{"formula": "KMgAl2P3", "sg": "Ama2", "xc": "DFT (r2SCAN)", "calculated lowest direct bandgap [eV]": 1.20}
{"formula": "AgBiO2", "sg": "P21/m", "xc": "hybrid DFT (HSE06)", "calculated lowest direct bandgap [eV]": 2.86}
{"formula": "Ge3Te2Se", "sg": "P3m1", "xc": "hybrid DFT (HSE06)", "calculated lowest direct bandgap [eV]": 1.02}
{"formula": "Tl3POS3", "sg": "P-1", "xc": "DFT (r2SCAN)", "calculated lowest direct bandgap [eV]": 1.92}
{"formula": "ThPoO4", "sg": "I4_1/a", "xc": "DFT (r2SCAN)", "calculated lowest direct bandgap [eV]": 3.79}
{"formula": "NaBaAl4O6N", "sg": "Pna21", "xc": "DFT-PBEsol", "calculated lowest direct bandgap [eV]": 4.50}
{"formula": "AgTiO2F", "sg": "I4/mcm", "xc": "hybrid DFT (HSE06)", "calculated lowest direct bandgap [eV]": 2.71}
{"formula": "Lu3Hf4Nb3O20", "sg": "P-1", "xc": "r2SCANh", "calculated lowest direct bandgap [eV]": 4.99, "calculated density [g/cc]": 8.85, "decomposition energy (negative if stable) [meV/atom]": 20}
{"formula": "YAlN2", "sg": "P4/nmm", "xc": "hybrid DFT (HSE06)", "calculated lowest direct bandgap [eV]": 1.51, "calculated density [g/cc]": 5.04, "decomposition energy (negative if stable) [meV/atom]": 266}
{"formula": "NaLiCo2S4", "sg": "P-3m1", "xc": "r2SCANh", "calculated lowest direct bandgap [eV]": 2.36, "calculated density [g/cc]": 3.79}
{"formula": "CuNbO3F", "sg": "P-1", "xc": "DFT (r2SCAN)", "calculated lowest direct bandgap [eV]": 1.81}
{"formula": "Sr2NiRhO6", "sg": "Fm-3m", "xc": "DFT (r2SCAN)", "calculated lowest direct bandgap [eV]": 0.35}